Computed values

With r²SCAN, we obtain for Ti3ReRh2 [P-3m1] (remark: the magnetic order is undecided) a total magnetic moment per atom of 0.05 Bohr magnetons per atom.

Calculations on Hg2GeSe4 [I-4] (gap: own, wavelength: 589, thickness: 500) with r2SCAN with independent particles and r2SCANh's gap, where absorption reaches 1 per μm yield a threshold energy hν for an absorption coefficient of 1 per micron of 1.37 eV.

Calculations on Zn2Si2AsP3 [C2] with HSE06 + SOC yield an intrinsic Seebeck coefficient along the direction of highest electrical conductivity at 900 K of -33 μV K⁻¹, an undoped Seebeck coefficient along the second-best conducting direction at 900 K of -296 μV K⁻¹ and a 900 K undoped thermopower along the axis of third-highest σ of -75 μV K⁻¹.

With HSE, we obtain for NaAgZr2F11 [P-1] a highest Ag on-site moment magnitude within atom-centered spheres of 0.66 μB.

With MACE-MPA-0 (machine-learned potential), we obtain for a neutral oxygen vacancy defect (site 1 of 4) in CaNbSi2O7 [C2] (relative to the pure elements, supercell of 33 atoms) a formation enthalpy of 5.58 eV.

Calculations on CuScCl4 [I-4] (keeping the CuInCl4 lattice) with GGA-PBEsol yield a lowest q = 0 optical phonon frequency ν_opt (minus sign if imaginary) of 52.28 cm-1, a mean high-frequency relative permittivity of 3.609, a static refractive index n(0) averaged over directions of 1.900 and a double refraction (n_e − n_o) of 0.146.

With r²SCAN, we obtain for Ag2AuZn6 [C2/m] an imaginary part of the dielectric constant due to interband transitions at 0.5 eV of 53, an imaginary part of the dielectric constant due to interband transitions at 0.75 eV of 32, an imaginary part of the dielectric constant due to interband transitions at 1 eV of 28, an imaginary part of the dielectric constant due to interband transitions at 1.25 eV of 26, an imaginary part of the dielectric constant due to interband transitions at 1.5 eV of 24 and an imaginary part of the dielectric constant due to interband transitions at 2 eV of 9.9.

With r2SCAN + SOC, we obtain for holes in Ba3Zr2S7 [I4/mmm] (remark: The undoped crystal's own electrons and holes change the coefficient by 10 μV/K or more up to 10¹⁸ per cm³ at 600 K and up to 10¹⁹ at 900 K, and the second set's often at heavier doping and lower temperature too. Those values, of which some even have their sign reversed, hang on the gap, and on giving electrons and holes the same relaxation time. r2SCAN usually makes a gap too narrow. HSE06 gives these bands a gap of 1.24 eV) a maximum PF/τ at 300 K of 9.9 ×10¹⁰ W/(m K² s), a maximum PF/τ at 600 K of 27 ×10¹⁰ W/(m K² s) and a maximum PF/τ at 900 K of 42 ×10¹⁰ W/(m K² s).